{"compound": "hexagonal Ti3W3C5N (10-10) surface", "space_group": "P63mc", "method": "r²SCAN", "adsorption energy of whole N2 in r2SCAN [eV]": -1.64}